Compound & Space group & Theory & Result \\
\hline
Na₂Tl₃GaBr₆ & #12 & r²SCAN+rVV10 & electron effective mass me* along the c direction 0.33 m_e; electron effective mass along b 0.34 m_e; effective mass of electrons normal to the (100) plane 0.60 m_e \\
Sr3In2As4 & Pnnm & r²SCAN+rVV10 & electron effective mass me* along the c direction 0.091 m_e; a-axis electron effective mass 0.11 m_e; electron effective mass along b 0.13 m_e \\
hardystonite (Ca₂ZnSi₂O₇) & - & r2SCAN & in-plane electron effective mass m*ab 0.46 m_e; electron effective mass me* along the c direction 0.55 m_e \\
RbScAs₂O₇ & #14 & r2SCAN & electron effective mass me* along the c direction 0.56 m_e; effective mass of electrons normal to the (100) plane 0.63 m_e; electron effective mass along b 0.66 m_e \\
C₁₅H₁₀F₂O & #2 & r²SCAN+rVV10 & effective electron mass along a direction 4° from [010] 1.7 m_e; me* at 30° from [101] 5.8 m_e; me* at 15° from [10−1] 9.6 m_e \\
CsKB8O12F2 & P321 & r2SCAN & in-plane electron effective mass m*ab 0.60 m_e; electron effective mass me* along the c direction 0.48 m_e \\
Tl₃BiI₄Br₂ & #5 & r²SCAN+rVV10 & electron effective mass along b 0.49 m_e; me* at 4° from [101] 0.63 m_e; me* at 6° from [10−1] 1.0 m_e \\
In₂Te₂Se & #9 & r²SCAN+rVV10 & effective mass of electrons normal to the (100) plane 0.15 m_e; electron effective mass along b 0.16 m_e; electron effective mass me* along the c direction 0.17 m_e \\